Calculated properties

gallium oxychloride (GaOCl) (Pmmn, no. 59) was studied in r²SCAN+rVV10, where its electron mass (along a) equals 0.32 m_e, its electron mass (along b) equals 0.38 m_e and its electron mass (along c) equals 0.44 m_e.

CeInTe2 (R-3m) was studied in r²SCAN+rVV10, where its electron mass (in the ab plane) equals 10 m_e and its electron mass (along c) equals 29 m_e.

Within r²SCAN+rVV10, Ag2BaSiTeSe3 (Cm, no. 8) is found to have an electron mass (along b) of 0.15 m_e, an electron mass (at 3° from the normal to the ab plane) of 0.17 m_e and an electron mass (at 3° from a) of 0.29 m_e.

Within r²SCAN+rVV10, ZrHg3Se2Cl6 (P-3m1, no. 164) is found to have an electron mass (in the ab plane) of 0.91 m_e and an electron mass (along c) of 1.9 m_e.

Within r²SCAN, SnAg2SrS4 (I222, no. 23) is found to have an electron mass (along a) of 0.22 m_e, an electron mass (along b) of 0.35 m_e and an electron mass (along c) of 0.48 m_e.

Be3K4O5 (C2/c, no. 15) was studied in r²SCAN, where its electron mass (at 3° from a) equals 0.49 m_e, its electron mass (at 3° from the normal to the ab plane) equals 0.51 m_e and its electron mass (along b) equals 0.58 m_e.

Within r²SCAN+U, FeSrF4 (I4/mcm, no. 140) is found to have an electron mass (in the ab plane) of 46 m_e.

Within r²SCAN+U+rVV10, V3BrCl7 (Cm) is found to have an electron mass (along b) of 3.8 m_e and an electron mass (along a) of 5.6 m_e.